| Formula | Symmetry | System | Theory | Remark | Result |
|---|---|---|---|---|---|
| Zr₄Pd₅Sb₅ | I4̄, tetragonal | - | DFT-r2SCAN | - | shear modulus 45 GPa; Young's modulus 119 GPa |
| Cd2GeP4 | Pnma | (001) surface, ending in 2 P over 2 Cd, from the bulk band edges | DFT-r2SCAN | - | surface electron affinity χ 4.05 eV |
| PuO2(SeO3) | P21/m | - | r2SCAN+rVV10 shifted to the HSE06 gap | - | photon energy at which the direct absorption coefficient reaches 1 μm⁻¹ 3.10 eV; calculated blueshift of the absorption onset from the bandgap 0.09 eV; photon energy at which the direct absorption coefficient reaches 10 μm⁻¹ 3.90 eV; direct absorption coefficient at 589 nm 0.00 per μm; theoretical maximum power conversion efficiency of a 0.5 μm thick solar cell from direct absorption 3.4 % |
| Cd₄Te₃Se | Pmm2, orthorhombic | - | DFT-r2SCAN | - | average static dielectric constant 10.5; mean energy ⟨ħω⟩ of the polar phonon modes 22 meV; average phonon energy ⟨ħω⟩ 13 meV |
| Ni₂O₃ | R3̄c, rhombohedral | (101̄4) surface plane | DFT-r2SCAN | - | surface formation energy 1.49 J/m2 |
| TiV₈W₃ | P3m1, trigonal | - | DFT-r2SCAN | - | D(E_F) with spin-orbit interaction 0.54 per eV per atom; cohesive energy including spin-orbit coupling 5.41 eV atom⁻¹ |
| Sr2CaO3 | Fddd | holes | r2SCAN + SOC | - | thermoelectric power at 600 K and a carrier density of 1e+18 cm⁻³ 808 μV K⁻¹; thermoelectric power at 600 K and a carrier density of 1e+19 cm⁻³ 610 μV K⁻¹; thermoelectric power at 600 K and a carrier density of 1e+20 cm⁻³ 413 μV K⁻¹; thermoelectric power at 600 K and a carrier density of 1e+21 cm⁻³ 225 μV K⁻¹ |
| Ba₂InAlTe₅ | Cmc2₁, orthorhombic | 300 K | r2SCAN+rVV10 | - | lattice thermal conductivity (k_L) 0.74 W m⁻¹ K⁻¹; lattice thermal conductivity κ_l in the absence of isotopic disorder 0.74 W m⁻¹ K⁻¹; κ_lat (grain size 100 nm) 0.64 W m⁻¹ K⁻¹; lattice thermal diffusivity 0.65 mm²/s; volumetric heat capacity at constant volume 1.14 MJ/(m³ K); heat-capacity-weighted anharmonic phonon linewidth as a percentage of frequency 4.0 |
| ZnSnO3 | R-3c | - | DFT-r2SCAN | - | mean Bader effective charge Q_B of Zn 1.32 e; mean Bader effective charge Q_B of Sn 2.61 e; mean Bader effective charge Q_B of O -1.31 e |
| In₂Al₄P₅As | P3m1, trigonal | Vac_Al (q = 0) defect (site 3 of 4), 48-atom supercell, referenced to the pure elements | DFT-PBEsol | - | formation energy 4.50 eV |
| KPb2LaCl8 | Pmmm | - | r2SCAN+rVV10 shifted to the HSE06 gap | - | zero-frequency electronic refractive index 1.94; optical permittivity ε_opt 3.76; 589 nm refractive index 1.99; optical anisotropy Δn in the long-wavelength limit 0.014; refractive-index anisotropy at 589 nm 0.016; ν_d 25 |
| 2-MnP₄ | - | (100) surface plane, terminated by P over P and P | DFT-r2SCAN | - | surface formation energy 1.45 J/m2 |
| TiV6W5 | Immm | - | DFT-r2SCAN | - | DOS at E_F 0.95 per eV per atom |
| pyrochlore Er₂V₂O₇ | - | - | DFT-r2SCAN | - | crystal density 7.44 g/cm^3; formation energy ΔE_cp relative to the most competing phases 46 meV per atom; density of states at the Fermi energy 0.06 per eV per atom |
| NiSO₄ | Cmcm, orthorhombic | - | DFT-HSE06 | without scattering by spins | lattice thermal conductivity κ_a at 300 K (Boltzmann transport, HSE06 hybrid functional) 9.33 W m⁻¹ K⁻¹; lattice thermal conductivity along the b axis at 300 K from the Boltzmann transport equation with HSE06 7.61 W m⁻¹ K⁻¹; BTE-predicted c-direction phonon thermal conductivity κ_ph at 300 K in HSE06 6.52 W m⁻¹ K⁻¹; average isotopically pure lattice thermal conductivity at 300 K (BTE, HSE06) 7.96 W m⁻¹ K⁻¹; highest principal lattice thermal conductivity at 300 K from the Peierls–Boltzmann equation with the HSE06 hybrid functional 9.33 W m⁻¹ K⁻¹ |
| MgTi₂Co₃ | P4/mmm, tetragonal | - | DFT-r2SCAN | - | volume-normalized absorption cross section of a small nanosphere in water (400–700 nm) 9.3 μm²/μm³; volume-normalized absorption cross section of a small nanosphere in water (700–1350 nm) 5.7 μm²/μm³ |